Simulation summary

Compound; Space group; Functional; Result
hexagonal nickel(II) telluride; -; r2SCAN meta-GGA; "ε″ (interband, 0.5 eV) 90; ε″ (interband, 0.75 eV) 72; ε″ (interband, 1 eV) 43; ε″ (interband, 1.25 eV) 27; ε″ (interband, 1.5 eV) 21; ε″ (interband, 2 eV) 11"
AuCu₆; R3̄m; r2SCAN meta-GGA; "ε″ (interband, 3 eV) 5.8; ε″ (interband, 5 eV) 5.9"
HfTi2Ag; P4/mmm; r2SCAN meta-GGA; "ε″ (interband, 3 eV) 12; ε″ (interband, 5 eV) 6.1"
HoAl; Pbcm; r2SCAN meta-GGA; "ε″ (interband, 3 eV) 12; ε″ (interband, 5 eV) 8.0"
Lu3Cu3Ga8; Immm; r2SCAN meta-GGA; "ε″ (interband, 0.5 eV) 65; ε″ (interband, 0.75 eV) 40; ε″ (interband, 1 eV) 36; ε″ (interband, 1.25 eV) 42; ε″ (interband, 1.5 eV) 35; ε″ (interband, 2 eV) 33"
PtPdGe₂; Pmn2₁; r2SCAN meta-GGA; "ε″ (interband, 0.5 eV) 45; ε″ (interband, 0.75 eV) 38; ε″ (interband, 1 eV) 26; ε″ (interband, 1.25 eV) 21; ε″ (interband, 1.5 eV) 23; ε″ (interband, 2 eV) 23"
SnAuCa₄N₂; Amm2; r2SCAN meta-GGA; "ε″ (interband, 3 eV) 7.8; ε″ (interband, 5 eV) 5.1"
SnAuMgLi; F4̄3m; r2SCAN meta-GGA; "ε″ (interband, 3 eV) 28; ε″ (interband, 5 eV) 3.9"
Ga₄In₃ZnBa₂; P4̄m2; r2SCAN meta-GGA; "ε″ (interband, 0.5 eV) 56; ε″ (interband, 0.75 eV) 31; ε″ (interband, 1 eV) 21; ε″ (interband, 1.25 eV) 20; ε″ (interband, 1.5 eV) 24; ε″ (interband, 2 eV) 25"
GaNiCa; P4/nmm; r2SCAN meta-GGA; "ε″ (interband, 3 eV) 7.0; ε″ (interband, 5 eV) 4.4"
ZnPd₆Y; P4/mmm; r2SCAN meta-GGA; "ε″ (interband, 0.5 eV) 50; ε″ (interband, 0.75 eV) 50; ε″ (interband, 1 eV) 34; ε″ (interband, 1.25 eV) 21; ε″ (interband, 1.5 eV) 19; ε″ (interband, 2 eV) 17"
Cu2InSnS4; I-42m; r2SCAN meta-GGA; "ε″ (interband, 0.5 eV) 0.00; ε″ (interband, 0.75 eV) 0.23; ε″ (interband, 1 eV) 2.5; ε″ (interband, 1.25 eV) 4.3; ε″ (interband, 1.5 eV) 7.2; ε″ (interband, 2 eV) 2.9"
TiAuGa; P63/mmc; r2SCAN meta-GGA; "ε″ (interband, 0.5 eV) 42; ε″ (interband, 0.75 eV) 31; ε″ (interband, 1 eV) 27; ε″ (interband, 1.25 eV) 25; ε″ (interband, 1.5 eV) 23; ε″ (interband, 2 eV) 22"
PtCu₂S₄; Imma; r2SCAN meta-GGA; "ε″ (interband, 3 eV) 9.5; ε″ (interband, 5 eV) 4.1"
Al₄RhCo₃; P4/mmm; r2SCAN meta-GGA; "ε″ (interband, 3 eV) 9.9; ε″ (interband, 5 eV) 8.2"
AlPtCe; Pnma; r2SCAN meta-GGA; "ε″ (interband, 0.5 eV) 69; ε″ (interband, 0.75 eV) 55; ε″ (interband, 1 eV) 43; ε″ (interband, 1.25 eV) 36; ε″ (interband, 1.5 eV) 24; ε″ (interband, 2 eV) 18"
PtRhGe₂; Pmc2₁; r2SCAN meta-GGA; "ε″ (interband, 3 eV) 17; ε″ (interband, 5 eV) 12"
Pt₂CaBa₂; Immm; r2SCAN meta-GGA; "ε″ (interband, 0.5 eV) 26; ε″ (interband, 0.75 eV) 20; ε″ (interband, 1 eV) 18; ε″ (interband, 1.25 eV) 16; ε″ (interband, 1.5 eV) 13; ε″ (interband, 2 eV) 10"
AsP; R-3m; r2SCAN+rVV10; "ε″ (interband, 0.5 eV) 9.8; ε″ (interband, 0.75 eV) 13; ε″ (interband, 1 eV) 17; ε″ (interband, 1.25 eV) 19; ε″ (interband, 1.5 eV) 16; ε″ (interband, 2 eV) 15"
HfRh2Sn2; Pmmn; r2SCAN meta-GGA; "ε″ (interband, 0.5 eV) 30; ε″ (interband, 0.75 eV) 24; ε″ (interband, 1 eV) 24; ε″ (interband, 1.25 eV) 22; ε″ (interband, 1.5 eV) 20; ε″ (interband, 2 eV) 14"
SnAu₄Sr; F4̄3m; r2SCAN meta-GGA; "ε″ (interband, 3 eV) 12; ε″ (interband, 5 eV) 5.3"
Zn₆Ni₃Sr; R3m; r2SCAN meta-GGA; "ε″ (interband, 3 eV) 14; ε″ (interband, 5 eV) 5.6"
GaZn₂La₄; R3̄m; r2SCAN meta-GGA; "ε″ (interband, 0.5 eV) 88; ε″ (interband, 0.75 eV) 44; ε″ (interband, 1 eV) 29; ε″ (interband, 1.25 eV) 30; ε″ (interband, 1.5 eV) 29; ε″ (interband, 2 eV) 19"
In₂ZnMgBa; I4̄m2; r2SCAN meta-GGA; "ε″ (interband, 0.5 eV) 33; ε″ (interband, 0.75 eV) 22; ε″ (interband, 1 eV) 19; ε″ (interband, 1.25 eV) 16; ε″ (interband, 1.5 eV) 13; ε″ (interband, 2 eV) 22"
AgCuBaSb₂; P4/nmm; r2SCAN+rVV10; "ε″ (interband, 0.5 eV) 41; ε″ (interband, 0.75 eV) 20; ε″ (interband, 1 eV) 13; ε″ (interband, 1.25 eV) 6.3; ε″ (interband, 1.5 eV) 5.6; ε″ (interband, 2 eV) 9.7"
molybdenum diphosphide (MoP₂); Cmc2₁; r2SCAN meta-GGA; "ε″ (interband, 0.5 eV) 2.8; ε″ (interband, 0.75 eV) 7.6; ε″ (interband, 1 eV) 10; ε″ (interband, 1.25 eV) 9.2; ε″ (interband, 1.5 eV) 12; ε″ (interband, 2 eV) 16"
AgIr2S4; Fd-3m; r2SCAN meta-GGA; "ε″ (interband, 3 eV) 9.7; ε″ (interband, 5 eV) 7.6"
Zn₃Pd₂Sr; P6/mmm; r2SCAN meta-GGA; "ε″ (interband, 3 eV) 5.8; ε″ (interband, 5 eV) 5.2"
AlZn₂Mg; P4/mmm; r2SCAN meta-GGA; "ε″ (interband, 3 eV) 7.1; ε″ (interband, 5 eV) 1.7"
IrY₂Te; R3m; r2SCAN+rVV10; "ε″ (interband, 0.5 eV) 0.00; ε″ (interband, 0.75 eV) 1.0; ε″ (interband, 1 eV) 7.0; ε″ (interband, 1.25 eV) 14; ε″ (interband, 1.5 eV) 14; ε″ (interband, 2 eV) 9.7"
Rh₂CoMgN; P4/mmm; r2SCAN meta-GGA; "ε″ (interband, 0.5 eV) 56; ε″ (interband, 0.75 eV) 46; ε″ (interband, 1 eV) 39; ε″ (interband, 1.25 eV) 37; ε″ (interband, 1.5 eV) 33; ε″ (interband, 2 eV) 17"
PtPdTe₃; R3̄; r2SCAN+rVV10; "ε″ (interband, 0.5 eV) 92; ε″ (interband, 0.75 eV) 51; ε″ (interband, 1 eV) 31; ε″ (interband, 1.25 eV) 24; ε″ (interband, 1.5 eV) 18; ε″ (interband, 2 eV) 17"